First-principles data

r2SCAN+rVV10 run on La1 Se3 Y1 (space group #62), at 300 K finished: median free path of the heat carriers = 14 nm, median heat-carrier speed = 2.2 km s⁻¹, τ_median of heat-conducting phonons = 6.1 ps
r2SCAN+U run on Mn2(HPO3)F2 (space group Pnma), at 300 K finished: median free path of the heat carriers = 23 nm, median heat-carrier speed = 2.7 km s⁻¹, τ_median of heat-conducting phonons = 8.0 ps
r2SCAN+rVV10 run on Cu1 Ga1 Ge1 Te4 (space group #82), at 600 K finished: median free path of the heat carriers = 34 nm, median heat-carrier speed = 1.7 km s⁻¹, τ_median of heat-conducting phonons = 18 ps
r2SCAN+U run on Mg1 Ni1 O9 Ti3 Zn1 (space group #143), at 300 K finished: median free path of the heat carriers = 40 nm, median heat-carrier speed = 4.1 km s⁻¹, τ_median of heat-conducting phonons = 9.3 ps
r2SCAN meta-GGA run on antiperovskite Li₃OBr, at 300 K finished: median free path of the heat carriers = 19 nm, median heat-carrier speed = 3.2 km s⁻¹, τ_median of heat-conducting phonons = 6.6 ps
r2SCAN+rVV10 run on Ca1 Sb1 Sr1 (space group #139), at 300 K finished: median free path of the heat carriers = 18 nm, median heat-carrier speed = 2.4 km s⁻¹, τ_median of heat-conducting phonons = 8.9 ps
r2SCAN+U run on Bi2 Co1 Mn1 O6 (space group #15), at 300 K finished: median free path of the heat carriers = 20 nm, median heat-carrier speed = 2.2 km s⁻¹, τ_median of heat-conducting phonons = 8.6 ps